Simulation summary

## FeCo₇ [Fm3̄m]
phonons alone in PBEsol, with the spins held in order, at 300 K results
electron mean free path due to electron-phonon scattering at room temperature: 57.9 nm
intrinsic (phonon-limited) resistivity ρ at room temperature: 2.46 μΩ-cm